First-principles data

[r²SCAN] amorphous iron-copper-silicon-boron (82.6 at.% Fe, 1 at.% Cu, 3.1 at.% Si and 13.3 at.% B) (remark: a learned potential made the glass; this method failed its lab check): κL(300 K) = 0.97 W/m-K
[r²SCAN] amorphous iron-cobalt-boron (56 at.% Fe, 27 at.% Co and 17 at.% B) (remark: a learned potential made the glass; this method failed its lab check): κL(300 K) = 0.90 W/m-K